compound; symmetry; case; functional; remark; result
P-6m2 MoP(10-11) on Fm-3m TiN(100); -; -; r2SCAN+rVV10; -; "work of separation 2.25 J/m^2; smallest cross-interface atomic separation 2.19 angstrom; work function of MoP minus that of TiN 1.38 eV"
BaScCo4P4; P4/mmm; -; r2SCAN meta-GGA; -; "Ba 5d PDOS at E_F (states/eV/Ba atom) 0.27; Sc 3d PDOS at E_F (states/eV/Sc atom) 0.52; Co 3d PDOS at E_F (states/eV/Co atom) 0.59; P 3p PDOS at E_F (states/eV/P atom) 0.22"
hexagonal La3RhSn5; P-62m; -; r2SCAN meta-GGA; -; "Sn 5s PDOS per atom integrated over occupied states 1.4; occupied Sn 5s band centre relative to E_F -7.39 eV; Sn 5p PDOS per atom integrated over occupied states 2.6; occupied Sn 5p band centre relative to E_F -2.73 eV"
tetragonal MgZnCdBeSe4; I-4; -; GLLB-SC; -; CBM effective mass 0.19 m₀
orthorhombic ScTi2Mn; Immm; -; r2SCAN meta-GGA; -; "maximum local magnetic moment 3.65 μ_B; magnetic polarization J 0.03 T; unsigned degree of spin polarisation at E_F 10 %; energy by which FM order is favored over the best competing order 56 meV per magnetic atom"
tetragonal Ir4PdPt3; I4/mmm; -; HSE06 hybrid DFT; -; "electronic density of states near the Fermi level (within about 0.2 eV) 0.921 states/eV per atom; Voigt–Reuss–Hill shear modulus 140.6 GPa; Hill Young's modulus E_H 368.2 GPa; stiffness matrix element C11 464.0 GPa; stiffness matrix element C12 242.3 GPa; stiffness matrix element C13 255.1 GPa"
LaMgIn2; Fm-3m; -; r2SCAN meta-GGA; -; "La 5d PDOS at E_F (states/eV/La atom) 0.56; La 4f PDOS at E_F (states/eV/La atom) 0.19; In 5s PDOS at E_F (states/eV/In atom) 0.079; In 5p PDOS at E_F (states/eV/In atom) 0.45"
rhombohedral Sn2Cd3SSe4; R3m; lattice parameters set to Sn2Ge3SSe4 values; DFT (PBEsol); -; "mean nearest-neighbour (NN) spacing 2.814 angstrom; average Cd-site bond length (6 nearest neighbors) 2.801 angstrom"
tetragonal In3AuBi4; I-42m; -; DFT (PBEsol); -; lowest q = 0 optical phonon frequency ν_opt (minus sign if imaginary) 20.78 cm-1
olivine-type CaYGaO4; Pnma; electrons in the conduction band; r2SCAN+SOC; -; "maximum power factor per unit relaxation time (PF/τ) at 300 K 2.8 ×10¹⁰ W/(m K² s); maximum power factor per unit relaxation time (PF/τ) at 600 K 7.7 ×10¹⁰ W/(m K² s); maximum power factor per unit relaxation time (PF/τ) at 900 K 14 ×10¹⁰ W/(m K² s)"
tetragonal TaV2W3; P4/mmm; -; r2SCAN meta-GGA; -; resistivity–mean free path product along the worst axis 9.52 ×10⁻¹⁶ Ω m²
tetragonal Ce4SbTe3; I4/mmm; -; r2SCAN+rVV10; -; net spin moment 0.6 μB per atom
orthorhombic Y2Ti3Sn4; Pnma; -; r2SCAN meta-GGA; -; density of states at the Fermi energy including spin-orbit interaction 0.54 per eV per atom
tetragonal Ni4Pt5; I4/mmm; -; r2SCAN meta-GGA; -; "d ln M/d ln V 0.93; B 226 GPa"
Hg3Se2S; Cc; -; r2SCAN+rVV10; -; stiffness matrix element C46 -6.4 GPa
triclinic Ag2HfGeO5; P-1; -; r2SCAN meta-GGA; -; net spin moment 0.0 μB per atom
orthorhombic SrPdAg2In; Imm2; -; r2SCAN meta-GGA; -; "imaginary dielectric function ε_2 (interband only) at 3 eV 6.1; imaginary dielectric function ε_2 (interband only) at 5 eV 3.2"
C20H12N4S4; C2/c; -; rVV10; doubtful: the cell isn't fully relaxed; compression modulus 12 GPa
tetragonal SrPdBr4; I-4m2; -; r2SCAN+rVV10; -; CBM effective mass 0.73 m₀
triclinic C7H6ClNS; P-1; -; r2SCAN+rVV10; -; "zz component of the N electric-field-gradient tensor in its principal axis system -5.23 ×10²¹ V/m²; EFG asymmetry (N) 0.39; magnitude of the N quadrupole coupling constant 2.58 MHz; highest ν_NQR(N) 2.19 MHz; zz component of the S electric-field-gradient tensor in its principal axis system 18.8 ×10²¹ V/m²; EFG asymmetry (S) 0.90"
AlSb0.636P0.364; F-43m; disordered solid solution; r2SCAN+rVV10; -; formation energy from the elements -0.4 eV/atom
glassy In-Zn-Ga-Sn-O (cation ratio In:Zn:Ga:Sn = 64:21:9:6); -; -; r2SCAN+rVV10; a learned potential made the glass; "mean Z*_Ga 2.93 e; mean Z*_In 3.24 e; mean Z*_O -2.12 e; mean Z*_Sn 3.92 e; mean Z*_Zn 2.16 e"
orthorhombic AgInGa; Pmmm; -; r2SCAN meta-GGA; -; "abs. cross section per particle volume (small sphere in water, 400–700 nm) 10 μm²/μm³; abs. cross section per particle volume (small sphere in water, 700–1350 nm) 2.9 μm²/μm³"
cubic K2NaRhF6 (110) surface; Fm-3m; film 11.8 angstroms in thickness; DFT (PBEsol); -; E_vac − E_CBM 3.4 eV